Calculated properties

## Co2ZnAl in P4/mmm, #123
r²SCAN results
largest spin magnetic moment in an atom-centered sphere: 0.82 Bohr magnetons